Compound, Space group, Functional, Vibrational free energy (50 K) [meV/atom], Vibrational free energy (100 K) [meV/atom], Vibrational free energy (200 K) [meV/atom], Vibrational free energy (298 K) [meV/atom], Vibrational free energy (600 K) [meV/atom], Vibrational free energy (1000 K) [meV/atom]
Ti2Ge3Si, Pmma, r²SCAN, 40, 38, 24, 1, -112, -321